First-principles data

ScRuCo2C in P4/mmm, +2% biaxial strain in the (001) plane | HSE (remark: doubtful) | lowest optical phonon frequency at Γ (imaginary shown as negative): 159.9 1/cm
Hf5SnN8 in No. 216 | GGA-PBEsol | lowest optical phonon frequency at Γ (imaginary shown as negative): 65.16 1/cm | Δn (n_e − n_o): 0.000
LaYInCd in F-43m | HSE | lowest optical phonon frequency at Γ (imaginary shown as negative): 90.57 1/cm
MnFeGa in No. 107 | PET-OMat-S (machine-learned potential) | lowest optical phonon frequency at Γ (imaginary shown as negative): 197.4 1/cm
Al3Ni2 in No. 65 | GGA-PBEsol | lowest optical phonon frequency at Γ (imaginary shown as negative): 134.4 1/cm
bismuth(III) bromide in No. 12, +1% equibiaxial strain in (001) | r2SCAN+rVV10 | lowest optical phonon frequency at Γ (imaginary shown as negative): 33.09 1/cm
Sc2Ge in No. 194 | HSE | lowest optical phonon frequency at Γ (imaginary shown as negative): 123.3 1/cm
ZnHgS2 in No. 31, -0.75% equibiaxial strain in (001) | Stillinger-Weber (force field) | lowest optical phonon frequency at Γ (imaginary shown as negative): 25.58 1/cm
AuAlS2 in No. 140 | r²SCAN | lowest optical phonon frequency at Γ (imaginary shown as negative): -234.8 1/cm
Te in P3121 | PET-OMat-S (machine-learned potential) | lowest optical phonon frequency at Γ (imaginary shown as negative): 77.98 1/cm
Fe2Pt2PdNi in Cm | GGA-PBEsol | lowest optical phonon frequency at Γ (imaginary shown as negative): 92.48 1/cm
Sc3NiCu2 in No. 65, -3% equibiaxial strain in (001) | r²SCAN | lowest optical phonon frequency at Γ (imaginary shown as negative): 59.53 1/cm
ScAu2Si2 in No. 139 | GGA-PBEsol | lowest optical phonon frequency at Γ (imaginary shown as negative): 40.84 1/cm
Zr2MoMg in No. 123 | GGA-PBEsol | lowest optical phonon frequency at Γ (imaginary shown as negative): 98.17 1/cm | 300 K lattice-scattering resistivity in the basal plane: 34.10 micro-ohm cm | ρ_ph(300 K) along c: 42.61 micro-ohm cm | electron-phonon coupling constant λ: 0.606 | mean free path l_e of conduction electrons at 300 K: 3.707 nm
Mg3SSe2 in Immm, at 2.5 GPa | r²SCAN | lowest optical phonon frequency at Γ (imaginary shown as negative): 119.7 1/cm | direction-averaged lattice contribution to the thermal conductivity at 300 K: 8.342 W/(m K) | orientation-averaged phonon thermal conductivity at 300 K for isotopically pure material: 8.552 W/(m K)
Al6As5Sb in No. 21, at p = 2 GPa | GGA-PBEsol | lowest optical phonon frequency at Γ (imaginary shown as negative): 71.29 1/cm | direction-averaged lattice contribution to the thermal conductivity at 300 K: 36.44 W/(m K) | orientation-averaged phonon thermal conductivity at 300 K for isotopically pure material: 36.76 W/(m K)